Simulation summary

With r²SCAN0, we obtain for SnZrBa$_{2}$O$_{6}$ [Fm$\bar{3}$m] a cell volume of 568.5 Å³ and a number of atoms in the cell of 40.
Calculations on AlBN$_{2}$ [P$\bar{3}$m1] with PBE+D3(BJ) yield a cell volume V of 97.90 Å³ and a number of formula units Z of 2.
Calculations on GaCl2F [P-1] with r²SCAN+rVV10 yield a unit cell volume (80 atoms) of 1702 Å³.
Calculations on Ni$_{7}$Pr$_{2}$P$_{4}$ [Pmn2$_{1}$] with DFT-r2SCAN yield a unit cell volume (Z = 2) of 366.9 Å³ and a volume per atom of 14.11 Å³.
With TM, we obtain for CuZnHf$_{4}$ [P4/mmm] a unit-cell volume of 112.0 Å³ and a number of atoms in the cell of 6.
Calculations on Mn$_{2}$Tm$_{2}$O$_{7}$ [Fd$\bar{3}$m] with r²SCAN+U yield a unit cell volume (Z = 8) of 945.1 Å³.
Calculations on BiPd$_{2}$Y [P4/mmm] with DFT-r2SCAN yield a unit cell volume (Z = 1) of 85.18 Å³ and a volume per atom of 21.30 Å³.
With MACE-MPA-0+D3(BJ) (machine-learned potential), we obtain for scandium monoxide [R$\bar{3}$m] a unit cell volume (hexagonal axes) of 172.3 Å³, a number of atoms in the cell of 12 and a volume per atom of 14.35 Å³.
Calculations on zinc oxide [P3m1] with BLYP yield a cell volume V of 151.6 Å³ and a number of formula units Z of 6.
With DFT-r2SCAN, we obtain for Ca3Si2B12 [Cmmm] a conventional cell volume (Z = 2) of 398.5 Å³.
With DFT-PBEsol, we obtain for half-Heusler PtMnSb a unit-cell volume (12 atoms) of 231.6 Å³.
Calculations on BaPbW2O8 [I-4m2] with DFT-PBEsol yield a conventional cell volume of 433.3 Å³, a number of atoms in the cell of 24 and a volume per atom of 18.05 Å³.
Calculations on SnVO3F [Pca21] with r²SCAN+rVV10 yield a conventional cell volume (Z = 4) of 271.2 Å³.
With r²SCAN+D3(BJ), we obtain for Cu$_{2}$SeBr$_{2}$ [Pmmm] a unit-cell volume (Z = 1) of 131.9 Å³.
With DFT-PBE, we obtain for Mg2CdIn2SiO8 [Cm] a volume of the conventional unit cell (28 atoms) of 347.0 Å³.
Calculations on SbSeBr [P63mc] with HSE06+D3 yield a unit cell volume (6 atoms) of 182.0 Å³.
Calculations on Li$_{2}$SbOF$_{5}$ [P3$_{1}$] with SevenNet-l3i5+D3(BJ) (machine-learned potential) yield a cell volume (27 atoms) of 295.6 Å³.
With PBEsol+D3(BJ), we obtain for Ga3AlP4 [I-42m] a volume of the unit cell of 320.0 Å³, a number of atoms in the cell of 16 and a volume per atom of 20.00 Å³.
With SevenNet-0 (machine-learned potential), we obtain for BST50 [Fm$\bar{3}$m] a volume of the unit cell (40 atoms) of 508.5 Å³.
Calculations on Ba2ScHfO6 [Fm-3m] with DFT-PBEsol yield a unit cell volume of 572.7 Å³ and a number of formula units Z of 4.
Calculations on Al2SiO5 [Pnnm] with PET-OMat-S (machine-learned potential) yield a cell volume V (Z = 4) of 352.6 Å³.
Calculations on Zn$_{2}$Hg$_{2}$Se$_{3}$Te [P$\bar{4}$m2] with WC yield a unit cell volume of 218.1 Å³ and a number of atoms in the cell of 8.
Calculations on gallium monoiodide [Cmcm] with DFT-r2SCAN yield a unit cell volume of 267.9 Å³ and a number of formula units Z of 4.
Calculations on Zr3Ni3InSb2 [Imm2] with DFT-r2SCAN yield a volume of the unit cell of 342.0 Å³ and a number of formula units Z of 2.